At the r2SCAN meta-GGA level, Au6InPt (Amm2) shows a closest Pt–In contact distance of 2.84 Å, a closest Au–In contact distance of 2.85 Å, a smallest gold–gold separation d_min of 2.87 Å and a closest Pt–Au contact distance of 2.87 Å. At the r2SCAN meta-GGA level, Sr2CuTeS5 (Cmc21) shows a closest Cu–S contact distance of 2.17 Å, a closest Te–S contact distance of 2.45 Å and a closest Sr–S contact distance of 2.94 Å. At the r2SCAN meta-GGA level, FeV3 (Pm-3n) shows an electric field gradient (EFG) Vzz at vanadium nuclei of 4.80 ×10²¹ V/m², an EFG asymmetry parameter η at the V site of 0.03, a magnitude of e²qQ/h at the V site of 6.03 MHz, a highest nuclear quadrupole resonance frequency of vanadium of 1.29 MHz and an electric field gradient (EFG) Vzz at iron nuclei of 0.00 ×10²¹ V/m². According to MS1, ordered Ta0.5Nb0.5Co3 (P4/mmm) (remark: doubtful: it includes the strain energy of another functional's geometry) has a mixing energy relative to TaCo3 and NbCo3 in the Pm-3m structure of 0.614 meV atom⁻¹. According to r2SCAN meta-GGA, thortveitite (Sc2Si2O7) (C2/m) (at 300 K) has a frequency ω at which the normalized cumulative κL reaches 50% of 90 cm-1 and a frequency ω at which the normalized cumulative κL reaches 90% of 305 cm-1. According to r2SCAN+rVV10, BiTe (P-3m1) has a transport spin polarisation Pt (negative for minority spin) of 0.00 %, a root-mean-square band velocity at EF of 2.95 10⁵ m/s, a min. plasma freq. over all directions of 0.17 eV, a plasma frequency along the a axis of 0.39 eV, a plasma energy along the b direction of 0.39 eV and a plasma frequency ωp along c of 0.17 eV. At the HSE06 hybrid DFT level, oxygen at the fluorine position (OF) in F6NiSr (R-3m) shows an E(+1/0) - E_VBM of 1.19 eV and an E_CBM - E(+1/0) of 2.75 eV. At the r2SCAN meta-GGA level, Cu7Si2Zn (I4/mmm) shows a Cu 3d PDOS at EF (states/eV/Cu atom) of 0.091, a Zn 3d PDOS at EF (states/eV/Zn atom) of 0.004 and a Si 3p PDOS at EF (states/eV/Si atom) of 0.41. At the r2SCAN meta-GGA level, Cu2Si3Sr3 (Cmcm) shows an ε″ (interband, 3 eV) of 8.6 and an ε″ (interband, 5 eV) of 6.0. According to r2SCAN meta-GGA, Ni4SnSb12 (Im-3) (remark: metallic, and in good metals electrons carry most of the heat) has a bulk-to-shear modulus ratio of 2.46, a vl of 4.02 km s⁻¹, a sound velocity vT (shear mode) of 2.06 km s⁻¹, a mean acoustic wave velocity of 2.31 km s⁻¹, a Debye temperature of 241 K and a lower limit of lattice thermal conductivity of 0.56 W/(m·K). At the HSE06 with spin–orbit coupling level, mobile electrons in monoclinic AlNbO4 (C2/m) shows an absolute Seebeck coefficient S(T = 900 K) at doping level N = 1e+18 cm⁻³ of -751 uV/K, an absolute Seebeck coefficient S(T = 900 K) at doping level N = 1e+19 cm⁻³ of -553 uV/K, an absolute Seebeck coefficient S(T = 900 K) at doping level N = 1e+20 cm⁻³ of -355 uV/K and an absolute Seebeck coefficient S(T = 900 K) at doping level N = 1e+21 cm⁻³ of -168 uV/K. At the r2SCAN+rVV10 with HSE06 band edges level, bromine at the tellurium position (BrTe) in BiGaTe (Cm) (site 2a at 0.25 0 0.68, in the growth that favours it most) (remark: further charges may be stable) shows a defect formation energy ΔHD,q (q = +1, EF = EV) of -0.06 eV and a defect formation energy ΔHD,q (q = 0, EF = EV) of 1.25 eV.